DFT results

compound; symmetry; system; method; lowest optical phonon at the zone centre (negative if imaginary) [cm⁻¹]
VAu; Pmma; -; PET-OMAD-S (machine-learned potential); 84.52
Sn2GeC5; Pm; -; PET-MAD-S 1.6 (machine-learned potential); 63.05
GaRu3; Fm-3m; with the lattice vectors of Fe3Ga; HSE12s; 184.4
NiTaSi; F-43m; -; AM05; 242.4